zirconium silicon telluride (#129), spin-orbit: if heavy | the Boltzmann equation for a metal (on r²SCAN's electron-phonon coupling, with PBEsol's spin-orbit correction) | phonon-limited resistivity at 300 K in r2SCAN, with any correction for spin-orbit coupling: 25.69 μΩ cm | phonon-limited resistivity at 300 K along the best direction: 17.82 μΩ cm | ratio of the highest to the lowest resistivity by direction: 12.46 | mean free path of electrons at 300 K in r2SCAN, with any correction for spin-orbit coupling: 13.8 nm | Drude lifetime of the electrons at 300 K in r2SCAN, with any correction for spin-orbit coupling: 22.1 fs | resistivity at 300 K of a square wire 8 nm wide in r2SCAN, with any correction for spin-orbit coupling: 43.2 μΩ cm
PuSI (Pmmn) | r²SCAN+rVV10 shifted to the HSE06 gap | computed onset above band gap: 0.69 eV | onset of direct absorption at 10 per μm: 2.41 eV | direct absorption at 589 nm: 0.023 per μm | efficiency of an ideal solar cell 0.5 μm thick by direct absorption: 10.6 %
lanthanum chromate(V) (#141) | r²SCAN+U | vibrational free energy (50 K): 66 meV/atom | vibrational free energy (100 K): 64 meV/atom | vibrational free energy (200 K): 52 meV/atom | vibrational free energy (298 K): 33 meV/atom | vibrational free energy (600 K): -62 meV/atom | vibrational free energy (1000 K): -242 meV/atom
Au2Na2SeS (#38) | r²SCAN | field gradient Vzz (Se): -23.9 ×10²¹ V/m² | field gradient's asymmetry (Se): 0.53 | field gradient Vzz (S): -10.7 ×10²¹ V/m² | field gradient's asymmetry (S): 0.53 | quadrupole coupling size (S): 17.9 MHz | highest NQR line (S): 9.39 MHz
Na2KRbS2 (#99) | r²SCAN+rVV10 | isochoric specific heat at 298 K: 0.607 J/(g K)
V2MoO8 (010) covered by Ba3SnO (100) | r²SCAN+rVV10 with HSE06 band edges (remark: this method failed a lab check: a barrier's change between two metals on one substrate) | electron barrier: -0.14 eV | hole barrier: 2.08 eV
InCu2Sr2(112) surface (#71) | PBEsol | work function: 3.04 eV
MgCd3Te4 (I-42m), interstitial H, in the growth that favours it most | r²SCAN+rVV10 with HSE06 band edges | formation energy with Fermi level in mid gap: 2.07 eV
ScH3 (Fm-3m), electrons | HSE06 + SOC | highest power factor over relaxation time (300 K): 1.8 ×10¹⁰ W/(m K² s) | highest power factor over relaxation time (600 K): 6.7 ×10¹⁰ W/(m K² s) | highest power factor over relaxation time (900 K): 14 ×10¹⁰ W/(m K² s)
Rb5CuAs2 (P63/mmc) | r²SCAN+rVV10 | computed band gap: 0.30 eV
HfSiSe (P4/nmm), holes | r²SCAN + SOC (remark: The undoped crystal's own electrons and holes change the coefficient by 10 μV/K or more up to 10²¹ per cm³ at 300 K, up to 10²¹ at 600 K and up to 10²¹ at 900 K, and the second set's often at heavier doping and lower temperature too. Those values, of which some even have their sign reversed, hang on the overlap, and on giving electrons and holes the same relaxation time. r2SCAN can close a real gap. HSE06 gives these bands no gap) | Seebeck coefficient at 600 K (doping 1e+18 per cm³): -5 μV/K | Seebeck coefficient at 600 K (doping 1e+19 per cm³): -5 μV/K | Seebeck coefficient at 600 K (doping 1e+20 per cm³): -5 μV/K | Seebeck coefficient at 600 K (doping 1e+21 per cm³): 5 μV/K
In2Ba5As6 (#55) | HSE06 | computed least direct gap: 0.58 eV | computed band gap with spin-orbit coupling: 0.56 eV | computed least direct gap with spin-orbit coupling: 0.56 eV
CuNiTa (#187) | r²SCAN | mean Bader charge (Ta): 1.03 e | mean Bader charge (Ni): -0.60 e | mean Bader charge (Cu): -0.43 e
PbLi2GeS4 (#121), uniaxially strained by +2.4% along [001] | r²SCAN | lowest optical phonon at the zone centre (negative if imaginary): 12.71 cm⁻¹ | mean electronic relative permittivity: 6.648 | long-wavelength refractive index (mean over directions): 2.578 | birefringence (extraordinary less ordinary index): -0.027
In2CaP2 (#194) | r²SCAN | electron density of states mass: 0.60 m_e | effective density of conduction states at 300 K: 1.2e+19 per cm³ | distance to the next conduction band: 0.16 eV | hole mass: 0.22 m_e | hole density of states mass: 0.38 m_e | effective density of valence states at 300 K: 5.8e+18 per cm³
Ba3MnNpS6 (R-3c) | r²SCAN+rVV10 | sizes of spin moments (with spin-orbit coupling, Mn): 4.28 μB | sizes of spin moments (with spin-orbit coupling, Np): 2.81 μB
InCdIO6 (#163) | r²SCAN | energy above hull: 0.0 meV/atom | cohesive energy: 3.41 eV/atom | density: 6.39 g/cm³ | formation energy with spin-orbit coupling: -0.977 eV/atom
Ti3AgS6 (#148) | r²SCAN | states at the Fermi level: 0.42 per eV per atom
CrFe5Ni3Li6O15 (#2) | r²SCAN+U | largest atomic moment: 3.95 μB | magnetisation: 1.38 T | lead of parallel spins over the best other order: -14 meV per magnetic atom
crystalline NbTi on ZrO2, with 7 O/nm² at the interface | r²SCAN (remark: a learned potential made the glass) | work function of the parted electrode: 4.249 eV | unrelaxed work of separation: 2.837 J/m²
FeGe2O4 (#91) | r²SCAN+U | Curie Weiss temperature: 19 K
Cu7Co(010) surface (#11), thickness t = 3.7 Å | HSE06 (remark: doubtful: the result may owe much to the strain of another method's geometry) | magnetic moment: 0.28 μB/atom
MnMgNa2Cl6 (#146) | HSE06 | sizes of the largest moments within atomic spheres (Mn): 4.50 μB
CrKF6 (#148) | PBEsol+DMFT at 600 K | magnetic ions' share of the states at the poorer edge of the gap by DMFT, taken as 0 if there is no gap or a wide band sets it: 0.00 %
C12H4N2Se2 (#2) | rVV10 (remark: doubtful) | hole mass (harmonic mean over directions): 3.069 m_e
Ta4Ca5O15 (#165), holes | r²SCAN + SOC (remark: The holes are so heavy that they may hop rather than move in bands, which the calculation assumes) | Seebeck coefficient at 600 K (doping 1e+18 per cm³): 848 μV/K | Seebeck coefficient at 600 K (doping 1e+19 per cm³): 650 μV/K | Seebeck coefficient at 600 K (doping 1e+20 per cm³): 452 μV/K | Seebeck coefficient at 600 K (doping 1e+21 per cm³): 254 μV/K
HfO2 (Pca21), La on Hf's site next to Ta on Hf's site | HSE06 (remark: some electrons of La_Hf–Ta_Hf(-4) may be the host's own; La_Hf–Ta_Hf(-4) may not be converged; some electrons of La_Hf–Ta_Hf(-5) may be the host's own; La_Hf–Ta_Hf(-5) may not be converged) | transition level above valence band (-4/-5): 5.72 eV | transition level below conduction band (-4/-5): 0.36 eV
CuNi4Ca (#216) | r²SCAN | states at the Fermi level: 0.73 per eV per atom
Zr2HgAl (Amm2) | PET-OMat-S (machine-learned potential) | lowest optical phonon at the zone centre (negative if imaginary): 81.88 cm⁻¹
glassy Zn0.5Sn0.38Ga0.12O1.44 | r²SCAN+rVV10 (remark: a learned potential made the glass; this method failed its lab check; its conductivities tend to be low) | Allen-Feldman thermal conductivity at 300 K: 0.839 W/(m K) | thermal diffusivity at 300 K: 0.318 mm²/s
SrCoGe2O6 (C2/c), (11-1) surface, ending in SrO over O, from the bulk band edges | r²SCAN+U | surface electron affinity: 2.52 eV
Ca2BiFeO6 (C2/m) | r²SCAN+U | electron mass (at 4° from the normal to the bc plane): 0.66 m_e | electron mass (along b): 0.77 m_e | electron mass (at 4° from c): 0.83 m_e